{"formula": "rhombohedral Hf2CO", "sg": "R-3m, No. 166", "xc": "GGA-PBEsol", "unit-cell volume (hexagonal axes) [Å³]": 144.1, "number of formula units Z": 3}